Simulation summary

| crystal | symmetry | method | remark | result |
|---|---|---|---|---|
| GaAl3N2P2 | P3m1 | vdW-DF2 | - | volume of the unit cell 131.4 Å³; number of atoms in the cell 8 |
| Fe(SO4)2 | R3 | r²SCAN+U | - | volume of the unit cell (hexagonal axes, 99 atoms) 1343 Å³; volume per atom 13.57 Å³ |
| indium(III) fluoride | R-3c | HSE06 | - | volume of the unit cell (hexagonal axes) 393.6 Å³; number of formula units Z 6; volume per atom 16.40 Å³ |
| ordered PbSnSe0.5Te1.5 | Cm | PET-OMat-S (machine-learned potential) | - | volume of the unit cell (16 atoms) 527.1 Å³; volume per atom 32.94 Å³ |
| NiCuF6 | R-3 | PBEsol | - | volume of the unit cell (hexagonal axes) 264.9 Å³; number of formula units Z 3 |
| ordered InGa0.5Al0.5S3 | P-6m2 | PBE | - | volume of the unit cell 215.3 Å³; number of atoms in the cell 10; volume per atom 21.53 Å³ |
| BaNCSCl | P21/m | PBEsol | - | volume of the unit cell 226.3 Å³; number of atoms in the cell 10; volume per atom 22.63 Å³ |
| Zn2GeO3 | P3m1 | rev-vdW-DF2 | - | volume of the unit cell (Z = 1) 80.62 Å³; volume per atom 13.44 Å³ |
| CoAu6Al | P4/mmm | MACE-MPA-0 (machine-learned potential) | not the ground state | volume of the unit cell (Z = 1) 134.3 Å³ |
| CaScPu2O8 | Pmmn | r2SCAN | - | volume of the unit cell 332.9 Å³; number of formula units Z 2 |
| KNiSbO4 | C2 | r²SCAN+U | - | volume of the unit cell (28 atoms) 410.8 Å³ |
| NaZnAs | P4/nmm | r2SCAN | - | volume of the unit cell 121.1 Å³; number of formula units Z 2; volume per atom 20.18 Å³ |
| Pd | Fm-3m | PBE | - | volume of the unit cell (4 atoms) 61.26 Å³; volume per atom 15.31 Å³ |
| ordered WGe0.5Si1.5 | Amm2 | PBE | - | volume of the unit cell (12 atoms) 169.6 Å³; volume per atom 14.13 Å³ |
| sodium metaborate | R-3c | rev-vdW-DF2 | - | volume of the unit cell (hexagonal axes) 784.8 Å³; number of atoms in the cell 72 |
| CeU3Pu2N6 | C2/m | r2SCAN | - | volume of the unit cell 364.3 Å³; number of atoms in the cell 24 |
| AuAgIn2 | Pm | HSEsol | - | volume of the unit cell 80.96 Å³; number of atoms in the cell 4; volume per atom 20.24 Å³ |
| HfNbN2 | P4/mmm | r2SCAN | - | volume of the unit cell (4 atoms) 44.98 Å³ |
| BaGeF | R-3m | SevenNet-0 (machine-learned potential) | - | volume of the unit cell (hexagonal axes, Z = 6) 458.2 Å³ |
| magnesium niobate | P-421m | PBE | - | volume of the unit cell 212.3 Å³; number of atoms in the cell 18 |
| Ti2IrCo | R-3m | r2SCAN | - | volume of the unit cell (hexagonal axes) 170.9 Å³; number of formula units Z 3 |
| NaIrCdH6 | F-43m | r2SCAN | - | volume of the unit cell 335.5 Å³; number of formula units Z 4 |
| LaNiPd | P-6m2 | r2SCAN | - | volume of the unit cell 63.06 Å³; number of atoms in the cell 3 |
| Ta2W4Mo | R-3m | r2SCAN | - | volume of the unit cell (hexagonal axes, Z = 3) 343.6 Å³; volume per atom 16.36 Å³ |
| EuOs4Sb12 | Im-3 | HSE06+D3 | - | volume of the unit cell (34 atoms) 774.9 Å³ |
| RhCoAl2 | Fm-3m | r2SCAN | - | volume of the unit cell 196.9 Å³; number of atoms in the cell 16 |
| Au5Al | P4/mmm | PBEsol | - | volume of the unit cell (6 atoms) 99.86 Å³ |
| SrPtP2 | P2/m | HISS | - | volume of the unit cell 86.31 Å³; number of atoms in the cell 4 |
| Pb2Hg3SeTe4 | Imm2 | PBEsol | - | volume of the unit cell 697.5 Å³; number of atoms in the cell 20; volume per atom 34.88 Å³ |
| GaAl4N5 | Immm | PET-OMat-S (machine-learned potential) | - | volume of the unit cell 173.6 Å³; number of formula units Z 2 |
| K2GaSb2 | Pnma | r²SCAN+rVV10 | - | volume of the unit cell (Z = 8) 1406 Å³ |
| PtSnS2Te2 | P3m1 | HSE06+D3(BJ) | - | volume of the unit cell (Z = 1) 140.2 Å³ |